Calculations on monoclinic AsNi8V2 (C2/m, #12) with r²SCAN yield a mean Bader charge (V) of 1.07 e, a mean Bader charge (Ni) of -0.24 e and a mean Bader charge (As) of -0.24 e. Calculations on triclinic CuNa2O8Se2 (P-1, #2) with r²SCAN yield an energy above hull of 0.0 meV/atom, a cohesive energy of 3.74 eV/atom and a density of 3.53 g/cm³. Calculations on monoclinic C4H3N5O3 (P2_1/c, #14) with r2SCAN+rVV10 yield an energy of formation of 0.0 eV/atom. With r2SCAN+rVV10, we obtain for non-crystalline 86.5SiO2-8.1Na2O-5.4ZnO (mol%) (remark: a learned potential made the glass; this method failed its lab check; its conductivities tend to be low) a Allen-Feldman thermal conductivity at 300 K of 0.874 W/(m K) and a thermal diffusivity at 300 K of 0.485 mm²/s. With r²SCAN, we obtain for orthorhombic Co2ZnZr2 (Immm, #71) a mean spins with what they induce (Co) of 0.52 μB. Calculations on orthorhombic Ca3Ge2Si2 (Immm, #71) with r²SCAN yield an interband ε2 (0.5 eV) of 21, an interband ε2 (0.75 eV) of 26, an interband ε2 (1 eV) of 19, an interband ε2 (1.25 eV) of 9.9, an interband ε2 (1.5 eV) of 7.4 and an interband ε2 (2 eV) of 5.7. Calculations on tetragonal Ga2IrNiRh4 (P4/mmm, #123) with r²SCAN yield a mean Bader charge (Ni) of 0.21 e, a mean Bader charge (Rh) of -0.30 e, a mean Bader charge (Ir) of -0.36 e and a mean Bader charge (Ga) of 0.67 e. With RPBE, we obtain for an orthorhombic Ag2FeSe4Sn(010) slab (Pmn2_1, #31) an adsorption energy of H by RPBE of 0.806 eV, an adsorption energy of CO by RPBE of -0.11 eV and an adsorption energy of H less that of CO by RPBE of 0.92 eV. With r2SCAN+rVV10 shifted to the HSE06 gap, we obtain for trigonal Br2Eu2Se (P-3m1, #164) a computed onset above band gap of 0.18 eV, an onset of direct absorption at 10 per μm of 2.11 eV, a direct absorption at 589 nm of 9.5 per μm and an efficiency of an ideal solar cell 0.5 μm thick by direct absorption of 18.9 %. With r²SCAN, we obtain for the (110) surface of RhTaO4 (I41md) (ending in 2 O over RhTa, from the bulk band edges) a surface electron affinity of 5.4 eV. With LDA, we obtain for sulfur at the silicon position (S_Si) in C40 chromium disilicide (1 out of 18) (remark: doubtful: it includes the strain energy of another functional's geometry) a substitution energy of 2.1 eV. Calculations on orthorhombic HgNZr2 (Cmcm, #63) (lattice parameters set to Zr2ZnN values) with rev-vdW-DF2 yield a density of states within about 0.2 eV of the Fermi level of 0.472 states/eV per atom. Calculations on an orthorhombic RbF·H2O(011) slab (Pnma, #62) (H termination above O, H and Rb) with r²SCAN yield a tensile surface stress averaged over directions of 0.2 N/m. Calculations on monoclinic CaPdSr (P2_1/c, #14) with r²SCAN (remark: metallic, and in good metals electrons carry most of the heat) yield a bulk over shear modulus of 2.07, a longitudinal sound speed of 3.34 km/s, a transverse sound speed of 1.81 km/s, a mean sound speed of 2.02 km/s, a Debye temperature of 190 K and a minimum lattice thermal conductivity of 0.39 W/(m K). With r²SCAN, we obtain for trigonal Ba3Ir2MgO9 (P-3m1, #164) a mean phonon frequency of 302 cm-1, a Debye temperature of the mean phonon frequency of 579 K, a widest phonon gap of 131 cm-1, a zero point energy of 56.1 meV/atom and an isochoric specific heat at 298 K of 0.317 J/(g K). With SevenNet-0 (machine-learned potential), we obtain for orthorhombic CuF4Pt (Immm, #71) an energy of formation of -1.2 eV/atom.